Calculated properties

Task: estimate the r2SCAN+rVV10 result for Rb5Li8Mg6H8F17 [Cmmm].
Answer: atomic volume 11.2 Å³/atom

Q: What does r2SCAN give for Al1 Co2 Zn1 [Fm-3m]?
A: The atomic volume is 11.5 Å³/atom.